SCAN+rVV10 run on CdHgSe2 [#166] finished: density of states within about 0.4 eV of the Fermi level = 0.383 states/eV per atom
r²SCAN+rVV10 run on SrLuAuTe3 [Cmcm] finished: formation energy = -1.31 eV per atom
r²SCAN+rVV10 run on CsGdNb6Cl18 [#146] finished: energy above hull = 0.0 meV/atom, cohesive energy = 4.53 eV/atom, density = 3.82 g/cm³
r²SCAN+rVV10 run on Cr2TiTe4 [C2/m] finished: vibrational free energy (50 K) = 26 meV/atom, vibrational free energy (100 K) = 21 meV/atom, vibrational free energy (200 K) = -1 meV/atom, vibrational free energy (298 K) = -34 meV/atom, vibrational free energy (600 K) = -180 meV/atom, vibrational free energy (1000 K) = -434 meV/atom